Pd<sub>6</sub>CuIn [P4/mmm]
functional: r²SCAN
imaginary part of the interband dielectric function at 0.5 eV: 83
imaginary part of the interband dielectric function at 0.75 eV: 47
imaginary part of the interband dielectric function at 1 eV: 29
imaginary part of the interband dielectric function at 1.25 eV: 24
imaginary part of the interband dielectric function at 1.5 eV: 21
imaginary part of the interband dielectric function at 2 eV: 18

La<sub>4</sub>GeS<sub>3</sub> [I4/mmm]
functional: r2SCAN+rVV10
imaginary part of the interband dielectric function at 3 eV: 5.6
imaginary part of the interband dielectric function at 5 eV: 4.5

NdOs4P12 [Im-3]
functional: r²SCAN
imaginary part of the interband dielectric function at 0.5 eV: 21
imaginary part of the interband dielectric function at 0.75 eV: 9.6
imaginary part of the interband dielectric function at 1 eV: 4.7
imaginary part of the interband dielectric function at 1.25 eV: 4.3
imaginary part of the interband dielectric function at 1.5 eV: 4.1
imaginary part of the interband dielectric function at 2 eV: 13

BiRh2Se2 [P21/m]
functional: r²SCAN
imaginary part of the interband dielectric function at 0.5 eV: 42
imaginary part of the interband dielectric function at 0.75 eV: 33
imaginary part of the interband dielectric function at 1 eV: 28
imaginary part of the interband dielectric function at 1.25 eV: 26
imaginary part of the interband dielectric function at 1.5 eV: 22
imaginary part of the interband dielectric function at 2 eV: 19

ZrCo<sub>2</sub>Cu [P4/mmm]
functional: r²SCAN
imaginary part of the interband dielectric function at 0.5 eV: 22
imaginary part of the interband dielectric function at 0.75 eV: 21
imaginary part of the interband dielectric function at 1 eV: 27
imaginary part of the interband dielectric function at 1.25 eV: 28
imaginary part of the interband dielectric function at 1.5 eV: 33
imaginary part of the interband dielectric function at 2 eV: 41

Y8ZnSe4S3 [R-3m]
functional: r²SCAN
imaginary part of the interband dielectric function at 3 eV: 3.9
imaginary part of the interband dielectric function at 5 eV: 5.3

Ti<sub>2</sub>PtCuGa<sub>2</sub> [P-6m2]
functional: r²SCAN
imaginary part of the interband dielectric function at 0.5 eV: 26
imaginary part of the interband dielectric function at 0.75 eV: 24
imaginary part of the interband dielectric function at 1 eV: 27
imaginary part of the interband dielectric function at 1.25 eV: 26
imaginary part of the interband dielectric function at 1.5 eV: 22
imaginary part of the interband dielectric function at 2 eV: 21

Ti<sub>4</sub>Nb<sub>5</sub>In<sub>2</sub> [C2/m]
functional: r²SCAN
imaginary part of the interband dielectric function at 3 eV: 18
imaginary part of the interband dielectric function at 5 eV: 11

Ag<sub>5</sub>Ga<sub>2</sub>Al<sub>4</sub> [C2/m]
functional: r²SCAN
imaginary part of the interband dielectric function at 3 eV: 10
imaginary part of the interband dielectric function at 5 eV: 3.1

YIrSn [Pnma]
functional: r²SCAN
imaginary part of the interband dielectric function at 3 eV: 13
imaginary part of the interband dielectric function at 5 eV: 9.3

SrTa<sub>3</sub>Se<sub>6</sub> [P6<sub>3</sub>/mcm]
functional: r2SCAN+rVV10
imaginary part of the interband dielectric function at 3 eV: 7.1
imaginary part of the interband dielectric function at 5 eV: 11

Cs<sub>2</sub>SrNpO<sub>6</sub> [Fm-3m]
functional: r²SCAN
imaginary part of the interband dielectric function at 3 eV: 4.8
imaginary part of the interband dielectric function at 5 eV: 2.2

Mo<sub>4</sub>SiB [P4/mcc]
functional: r²SCAN
imaginary part of the interband dielectric function at 0.5 eV: 102
imaginary part of the interband dielectric function at 0.75 eV: 52
imaginary part of the interband dielectric function at 1 eV: 38
imaginary part of the interband dielectric function at 1.25 eV: 28
imaginary part of the interband dielectric function at 1.5 eV: 30
imaginary part of the interband dielectric function at 2 eV: 28

Sr<sub>2</sub>Pt<sub>4</sub>CuAs<sub>3</sub> [P-4m2]
functional: r²SCAN
imaginary part of the interband dielectric function at 3 eV: 10
imaginary part of the interband dielectric function at 5 eV: 5.5

TaPd<sub>6</sub>Pt [I4/mmm]
functional: r²SCAN
imaginary part of the interband dielectric function at 0.5 eV: 52
imaginary part of the interband dielectric function at 0.75 eV: 53
imaginary part of the interband dielectric function at 1 eV: 55
imaginary part of the interband dielectric function at 1.25 eV: 55
imaginary part of the interband dielectric function at 1.5 eV: 44
imaginary part of the interband dielectric function at 2 eV: 30

Y<sub>2</sub>RuAl [P4/mmm]
functional: r²SCAN
imaginary part of the interband dielectric function at 3 eV: 16
imaginary part of the interband dielectric function at 5 eV: 7.8

Li<sub>4</sub>NbO<sub>4</sub> [I4/m]
functional: r²SCAN
imaginary part of the interband dielectric function at 3 eV: 0.18
imaginary part of the interband dielectric function at 5 eV: 0.65

La<sub>2</sub>Ru<sub>2</sub>Ga<sub>3</sub> [P-1]
functional: r²SCAN
imaginary part of the interband dielectric function at 0.5 eV: 54
imaginary part of the interband dielectric function at 0.75 eV: 45
imaginary part of the interband dielectric function at 1 eV: 33
imaginary part of the interband dielectric function at 1.25 eV: 32
imaginary part of the interband dielectric function at 1.5 eV: 26
imaginary part of the interband dielectric function at 2 eV: 21

La<sub>2</sub>TaIr<sub>4</sub>Si<sub>3</sub> [P-4m2]
functional: r²SCAN
imaginary part of the interband dielectric function at 0.5 eV: 49
imaginary part of the interband dielectric function at 0.75 eV: 33
imaginary part of the interband dielectric function at 1 eV: 30
imaginary part of the interband dielectric function at 1.25 eV: 20
imaginary part of the interband dielectric function at 1.5 eV: 18
imaginary part of the interband dielectric function at 2 eV: 13

YCuSn [Pnma]
functional: r²SCAN
imaginary part of the interband dielectric function at 3 eV: 13
imaginary part of the interband dielectric function at 5 eV: 8.4

MgAg<sub>2</sub>Ga<sub>2</sub> [I4/mmm]
functional: r²SCAN
imaginary part of the interband dielectric function at 0.5 eV: 98
imaginary part of the interband dielectric function at 0.75 eV: 59
imaginary part of the interband dielectric function at 1 eV: 29
imaginary part of the interband dielectric function at 1.25 eV: 15
imaginary part of the interband dielectric function at 1.5 eV: 12
imaginary part of the interband dielectric function at 2 eV: 17

parkerite-type Ni<sub>3</sub>Bi<sub>2</sub>S<sub>2</sub>
functional: r²SCAN
imaginary part of the interband dielectric function at 3 eV: 13
imaginary part of the interband dielectric function at 5 eV: 7.0

VNiRuGe [I-4m2]
functional: r²SCAN
imaginary part of the interband dielectric function at 3 eV: 26
imaginary part of the interband dielectric function at 5 eV: 10

BaTaTeO<sub>6</sub> [P-31c]
functional: r²SCAN
imaginary part of the interband dielectric function at 3 eV: 2.2
imaginary part of the interband dielectric function at 5 eV: 0.95